{"compound": "a-B₇₂C₈Si₂₀ (mass density 2.234 g cm⁻³)", "method": "r²SCAN+rVV10", "remark": "a learned potential made the glass; this method failed its lab check; its conductivities tend to be low", "Allen-Feldman thermal conductivity (600 K) [W/(m K)]": 1.23}
{"compound": "a-Se₅₀Sb₄₅Ag₅", "method": "r²SCAN+rVV10", "remark": "a learned potential made the glass; this method failed its lab check; its conductivities tend to be low", "Allen-Feldman thermal conductivity (100 K) [W/(m K)]": 0.153, "Allen-Feldman thermal conductivity (150 K) [W/(m K)]": 0.162, "Allen-Feldman thermal conductivity (200 K) [W/(m K)]": 0.166, "Allen-Feldman thermal conductivity (250 K) [W/(m K)]": 0.168, "Allen-Feldman thermal conductivity (400 K) [W/(m K)]": 0.170, "Allen-Feldman thermal conductivity (500 K) [W/(m K)]": 0.171}
{"compound": "amorphous Hf62Zr38 oxide", "method": "r²SCAN+rVV10", "remark": "a learned potential made the glass; this method failed its lab check; its conductivities tend to be low", "Allen-Feldman thermal conductivity (600 K) [W/(m K)]": 1.05}
{"compound": "a-B₀.₄₆C₀.₁₅N₀.₁H₀.₂₉ (mass density 1.851 g cm⁻³)", "method": "r²SCAN+rVV10", "remark": "a learned potential made the glass; this method failed its lab check; its conductivities tend to be low", "Allen-Feldman thermal conductivity (600 K) [W/(m K)]": 1.39}
{"compound": "a-In₀.₈₈Sn₀.₁₂O₁.₅₆", "method": "r²SCAN+rVV10", "remark": "a learned potential made the glass; this method failed its lab check; its conductivities tend to be low", "Allen-Feldman thermal conductivity (100 K) [W/(m K)]": 0.445, "Allen-Feldman thermal conductivity (150 K) [W/(m K)]": 0.582, "Allen-Feldman thermal conductivity (200 K) [W/(m K)]": 0.676, "Allen-Feldman thermal conductivity (250 K) [W/(m K)]": 0.741, "Allen-Feldman thermal conductivity (400 K) [W/(m K)]": 0.838, "Allen-Feldman thermal conductivity (500 K) [W/(m K)]": 0.866}
{"compound": "a-Ta₂O₅-La₂O₃-Al₂O₃ (molar ratio 60:24:16)", "method": "r²SCAN+rVV10", "remark": "a learned potential made the glass; this method failed its lab check; its conductivities tend to be low", "Allen-Feldman thermal conductivity (600 K) [W/(m K)]": 0.828}